Calculations on zircon-type ScVO4 (I41/amd) with PBEsol yield a κl,avg (300 K) of 3.808 W/m·K, a lattice thermal conductivity perpendicular to the c axis at 300 K of 3.889 W/m·K, a κL along the c axis at 300 K of 3.647 W/m·K and an average lattice thermal conductivity of the isotopically pure crystal at 300 K of 3.811 W/m·K.

Calculations on rhombohedral ordered ZnSe0.5Te0.5 (R3m, rhombohedral) with r2SCAN yield a κl,avg (300 K) of 11.79 W/m·K, a lattice thermal conductivity perpendicular to the c axis at 300 K of 11.89 W/m·K, a κL along the c axis at 300 K of 11.59 W/m·K and an average lattice thermal conductivity of the isotopically pure crystal at 300 K of 12.35 W/m·K.